Calculated properties

Calculations on SbF5 (I4/m, tetragonal) with r2SCAN+rVV10 shifted to the HSE06 gap yield a direct-transition absorption onset at α = 1 × 10⁴ cm⁻¹ of 6.61 eV, a calculated excess of the optical onset over the energy gap of 0.36 eV, a direct-transition absorption onset at α = 10 × 10⁴ cm⁻¹ of 6.93 eV, an absorption coefficient at 589 nm from direct transitions of 0.00 per μm and an ideal solar cell efficiency for a 0.5 μm thick absorber with direct absorption only of 0.0 %.
With r2SCAN shifted to the HSE06 gap, we obtain for Na5AcO4 (C2/m, monoclinic) a direct-transition absorption onset at α = 1 × 10⁴ cm⁻¹ of 3.93 eV, a calculated excess of the optical onset over the energy gap of 0.40 eV, a direct-transition absorption onset at α = 10 × 10⁴ cm⁻¹ of 4.76 eV, an absorption coefficient at 589 nm from direct transitions of 0.00 per μm and an ideal solar cell efficiency for a 0.5 μm thick absorber with direct absorption only of 0.5 %.
Calculations on C10H18CuN4O14P4 (P-1, triclinic) with r2SCAN+rVV10 shifted to the HSE06 gap yield a direct-transition absorption onset at α = 1 × 10⁴ cm⁻¹ of 4.73 eV, a calculated excess of the optical onset over the energy gap of 0.82 eV, a direct-transition absorption onset at α = 10 × 10⁴ cm⁻¹ of 4.93 eV, an absorption coefficient at 589 nm from direct transitions of 0.00 per μm and an ideal solar cell efficiency for a 0.5 μm thick absorber with direct absorption only of 0.0 %.
With r2SCAN shifted to the HSE06 gap, we obtain for FrRbTeF6 (P3, trigonal) a direct-transition absorption onset at α = 1 × 10⁴ cm⁻¹ of 6.22 eV, a calculated excess of the optical onset over the energy gap of 0.05 eV, a direct-transition absorption onset at α = 10 × 10⁴ cm⁻¹ of 6.24 eV, an absorption coefficient at 589 nm from direct transitions of 0.00 per μm and an ideal solar cell efficiency for a 0.5 μm thick absorber with direct absorption only of 0.0 %.